When tetragonal Sc₅Al₂Bi in I4/mcm is calculated with r2SCAN meta-GGA, the mean Bader atomic volume of scandium is 14.9 Å^3, the mean Bader atomic volume of aluminum is 32.2 Å^3 and the mean Bader atomic volume of bismuth is 40.4 Å^3.
We ran r²SCAN+rVV10 on monoclinic Na₃NdEr₂Se₆ in C2/m and found that its a-axis electron effective mass is 0.44 mₑ, its effective electron mass in the b direction is 0.45 mₑ and its conduction-band effective mass normal to the (001) plane is 0.66 mₑ.
When the point defect Fᵢ in monoclinic GaSi₃C₃N in Pm is calculated with r2SCAN meta-GGA (remark: may include the filling of a band), the binding energy of a single interstitial F atom is -1.69 eV.
When TlNbO(P2O7) in P21/c is calculated with r²SCAN shifted to the HSE06 gap, the photon energy at which the direct absorption coefficient reaches 1 μm⁻¹ is 4.40 eV, the calculated excess of the optical onset over the energy gap is 0.26 eV, the photon energy at which the direct absorption coefficient reaches 10 μm⁻¹ is 5.12 eV, the α_direct at λ = 589 nm is 0.00 per μm and the maximum theoretical PV efficiency for a 0.5-micrometer-thick absorber (direct absorption only) is 0.0 %.